rock-salt LiH by DFT-PBE (remark: doubtful) -> mean linear thermal expansion coefficient at 300 K 30.39 10⁻⁶/K, mean Grüneisen parameter at 300 K 1.164, heat capacity at constant pressure at 300 K 28.24 J/(mol K), entropy at 298.15 K 19.032 J/(mol K); vs experiment: linear thermal expansion coefficient = 35.2 10⁻⁶/K (298 K), heat capacity = 27.9 J/(mol K) (298.15 K), standard entropy = 20 J/(mol K) (298.15 K)
Tm2Cd6Zn in C2/m by a learned potential, quasi-harmonic to first order, at constant pressure, on a structure that the potential relaxed and DFT didn't -> heat capacity at constant pressure at 300 K by a learned potential 228.6 J/(mol K)